1. Sr3Sn2O7 (Cmmm): DFT-PBEsol cell volume V 345.3 Å³, number of atoms in the cell 24, volume per atom 14.39 Å³
2. SrZrSi2O7 (C2, no. 5): DFT (r2SCAN) unit cell volume 284.2 Å³, number of formula units Z 2, volume per atom 12.92 Å³
3. LiTl (Pm-3m, no. 221): r2SCAN+SOC unit cell volume (2 atoms) 40.40 Å³
4. MnCo4Ge6 (I-42m, no. 121): DFT-PBEsol volume of the conventional unit cell (Z = 2) 311.7 Å³
5. CaP (P-62m): DFT-PBEsol volume of the conventional unit cell 279.6 Å³, number of atoms in the cell 12
6. YNb4S8 (P63/mmc): DFT (r2SCAN) volume of the unit cell 537.9 Å³, number of formula units Z 2
7. Mg2Pd3Bi (C2/m): MACE-MPA-0 (machine-learned potential) unit cell volume 214.0 Å³, number of formula units Z 2
8. Ca2As2O7 (P-1, no. 2): DFT (r2SCAN) cell volume (22 atoms) 318.8 Å³, volume per atom 14.49 Å³
9. Ca5Cl2Br8 (P4/n, no. 85): r2SCAN+rVV10 unit cell volume 809.6 Å³, number of formula units Z 2
10. IrGe (Pnma, no. 62): optB86b-vdW cell volume 127.7 Å³, number of atoms in the cell 8
11. CdLi4As2 (R-3m): DFT (LDA) unit cell volume (hexagonal axes) 338.5 Å³, number of formula units Z 3
12. CsSrSb (P4/nmm, no. 129): r2SCAN+rVV10 cell volume V 283.4 Å³, number of formula units Z 2, volume per atom 47.24 Å³